Crystal	Space group	Case	Functional	Remark	Result
Ni<sub>3</sub>Pt<sub>5</sub>Si<sub>4</sub>	#121	I-42m-type order, 58% pairs of dissimilar atoms	PET-OMat-S (machine-learned potential)	-	V/N 15 Å³ per atom
Ba<sub>3</sub>GeO<sub>5</sub>	#160	-	r²SCAN	-	O 2p orbital occupancy per atom 5.3; occupied O 2p band center relative to the valence band maximum -1.95 eV
Li<sub>3</sub>Cu<sub>2</sub>Br<sub>6</sub>	#166	-	r²SCAN+rVV10	-	magnetic moment 0.1 Bohr magnetons per atom
P63mc MgTe(11-20) on I4/mmm Tb2O2Te(102), fit 2	-	-	r²SCAN+rVV10 with HSE06 band edges	4f levels left out	VBO (MgTe − Tb<sub>2</sub>O<sub>2</sub>Te) -0.432 eV; CBO (MgTe − Tb<sub>2</sub>O<sub>2</sub>Te) 0.916 eV